Calculated properties

At the r²SCAN+rVV10 level, Ag on the Cu site in L12 AuCu3 (space group Pm-3m) (sublattice concentration 1/24) shows a substitution energy of 0.3 eV.
According to r²SCAN+U, FeNb2O6 (space group Pbcn) has a density of 5.39 g/cm³ and an energy above competing phases of -56 meV/atom.
According to r²SCAN+rVV10, FeNb2S4 (space group P-3m1) has a field gradient Vzz (Nb) of -1.85 ×10²¹ V/m², a field gradient's asymmetry (Nb) of 0.00, a quadrupole coupling size (Nb) of 14.3 MHz and a highest NQR line (Nb) of 2.38 MHz.
At the DFT (r2SCAN) level, NaBaNb2O6 (space group Cmmm) shows a density of states within about 0.4 eV of the Fermi level of 0.184 states/eV per atom.
According to DFT (r2SCAN), YRu2Zn2C (space group P4/mmm) has a field gradient Vzz (Zn) of -4.60 ×10²¹ V/m², a field gradient's asymmetry (Zn) of 0.00, a quadrupole coupling size (Zn) of 13.6 MHz, a highest NQR line (Zn) of 4.08 MHz, a field gradient Vzz (C) of 3.40 ×10²¹ V/m² and a field gradient's asymmetry (C) of 0.00.
According to r²SCAN+rVV10, the tetragonal Gd2BiO2(103)/rhombohedral LaCuO2(01-12) interface has a shortest distance across of 2.22 Å and an interface dipole of 0.61 eV.
According to optPBE-vdW, VTe3 (space group P2_1/m) has a density of states within about 0.2 eV of the Fermi level of 0.565 states/eV per atom, a spin polarisation near the Fermi level of 31.46 % and a largest spin moment on one atom of 0.756 μB.
According to r²SCAN shifted to the HSE06 gap, Tl2ZrW3O12 (space group C2) has a refractive index at 589 nm (along b) of 2.14, a refractive index at 589 nm (at 61° from a) of 2.18 and a refractive index at 589 nm (at 26° from c) of 2.24.
At the revTPSS level, L12 TiIr3 shows a density of states within about 0.4 eV of the Fermi level of 0.719 states/eV per atom.
According to hybrid DFT (HSE06), C14H11KO4 (space group C2/c) has a calculated band gap of 4.5 eV.
At the DFT (r2SCAN) level, melilite-type Ca2ZnGe2O7 shows a calculated band gap of 3.6 eV.
According to DFT (r2SCAN), a (20-1)-oriented surface of Ni16Ge14BAs (space group Pm) (spin-restricted) has a surface energy of 1.4 J/m².